Computed values

HSE06 run on triclinic Ag2 Au1 Cl6 Pb1 in P-1, No. 2 finished: calculated E_g = 1.5 eV
r2SCAN+rVV10 run on Pm-3m NdHg(100) on I4/mmm Ba2ZnN2(001) finished: d_min (film–substrate) = 2.26 angstrom
PET-OMat-S+D3(BJ) (machine-learned potential) run on tetragonal Al3 As2 Sb1 in I-4m2, No. 119, (110) plane strained biaxially by +2.25% finished: volume = 25 Å³ per atom
r2SCAN run on B8 AlAs, As-site S, 16.7% S-doped finished: a = 3.708 angstrom, c = 6.005 angstrom, average nearest-neighbor distance at the 6-coordinate dopant site = 2.621 angstrom, relative change in volume per atom = -0.999 %
HSE06 run on Na15Sn4 in I-43d finished: calculated E_g = 0.0 eV
r2SCAN+U run on tetragonal Cu1 F6 Pd2 in P4_2/mnm, No. 136 finished: average Cu Bader charge = 1.45 e, average Pd Bader charge = 1.34 e, average F Bader charge = -0.69 e
r2SCAN run on tetragonal C1 Cr1 Y2 Zn1 in P4/mmm, No. 123 finished: bare plasma frequency ω_pl = 2.94 eV, rms band velocity at the Fermi level = 4.66 ×10⁵ m/s, product of resistivity and mean free path = 27.6 ×10⁻¹⁶ Ω m², minimum plasma energy ħω_p = 2.72 eV, highest plasma frequency ω_p in any direction = 3.35 eV, ρ × λ (best axis) = 21.5 ×10⁻¹⁶ Ω m²
r2SCAN with HSE06 band edges run on monoclinic Ga4 Mg1 O7 in C2/c, No. 15, Ga vacancy defect, 8f site at (0.12, 0.44, 0.71), most favorable growth conditions for the defect finished: defect formation energy of the +2 charge state for E_F at the valence band edge = 2.97 eV, defect formation energy of the +1 charge state for E_F at the valence band edge = 3.95 eV, defect formation energy of the 0 charge state for E_F at the valence band edge = 5.46 eV, defect formation energy of the -1 charge state for E_F at the valence band edge = 7.10 eV, defect formation energy of the -2 charge state for E_F at the valence band edge = 9.49 eV, defect formation energy of the -3 charge state for E_F at the valence band edge = 12.55 eV
r2SCAN run on orthorhombic F4 Mg1 Sr1 in Cmcm, No. 63, (001) surface plane, top layer half a layer of F, then SrMgF, from the bulk band edges finished: surface electron affinity (EA) = 1.1 eV
r2SCAN run on tetragonal Au1 Ba2 Mg3 Sn4 in P-4m2, No. 115 finished: real part ε_1 of the complex permittivity for 633 nm light = 6.4, dielectric loss factor ε″ at 633 nm wavelength = 15
rev-vdW-DF2 run on rhombohedral As1 N9 in R-3, No. 148, fixed SbN9 cell finished: hole effective mass (harmonic mean over directions) = 2.301 mₑ
r2SCAN run on Zr7O8N4 in P1, interstitial He (remark: in a cell of 19 atoms) finished: binding energy for single-He insertion = -1.17 eV, ΔV_rel(He_i) = 2.3 Å3
r2SCAN run on trigonal Bi1 O6 Sb1 Zr1 in P-31c, No. 163 finished: high-frequency dielectric constant = 4.84, ionic dielectric constant ε_ion = 35.8, index of refraction (n) = 2.20, refractive index anisotropy (Δn) = 0.083, below-bandgap Fresnel reflectance = 0.141, optical polarizability = 16.8 Å³ per formula unit
r2SCAN run on orthorhombic Ge5 Rh3 Y2 in Ibam, No. 72 finished: nearest-neighbour Rh–Ge distance = 2.37 angstrom, nearest-neighbour Y–Ge distance = 2.96 angstrom
r2SCAN + SOC run on orthorhombic Cl1 La1 Se1 in Pnma, No. 62 finished: r2SCAN gap with SOC = 1.60 eV
SCAN+rVV10 run on tetragonal Ag1 In1 Sn2 in P4/mmm, No. 123 (remark: doubtful: it includes the strain energy of another functional's geometry) finished: ΔE_f = 0.1 eV atom⁻¹